1. triclinic UP₂O₇ [P1, no. 1]: r2SCAN+U other spins edge below the valence band top 2.17 eV, other spins edge above the conduction band bottom 0.83 eV